[r2SCAN+rVV10 with HSE06 band edges] SrGeO3(10-1) (C2/c)/GeS(100) (Pnma) heterointerface: ΔE_v (film relative to the substrate) = -3.67 eV, ΔE_c (film relative to the substrate) = -0.0916 eV
[r2SCAN] NpLi3Sb2Se6 (#12): average electron effective mass = 0.72 m_0
[r2SCAN] NP-SnPtLa: D_calc = 10.37 g/cm³, decomposition energy (negative if stable) = 14 meV per atom, atomisation energy per atom = 5.44 eV per atom, DOS at E_F = 0.67 per eV per atom
[HSE06 + spin-orbit coupling] Ag6SeSF2 (#1), electrons in the conduction band: maximum power factor divided by relaxation time at 300 K with a Seebeck coefficient magnitude of at least 100 μV/K = 2.8 ×10¹⁰ W/(m K² s), maximum power factor divided by relaxation time at 600 K with a Seebeck coefficient magnitude of at least 100 μV/K = 9.7 ×10¹⁰ W/(m K² s)